Calculated properties

We ran r2SCAN meta-GGA on PaLaCa2N4 [P2/m, #10] and found that its electron mass (at 5° from [101]) is 0.39 m_e, its electron mass (along b) is 0.52 m_e and its electron mass (at 3° from [10−1]) is 1.7 m_e.

When AsHS2 [Pna21, #33] is calculated with r²SCAN+rVV10, the electron mass (along b) is 1.1 m_e, the electron mass (along a) is 1.4 m_e and the electron mass (along c) is 1.8 m_e.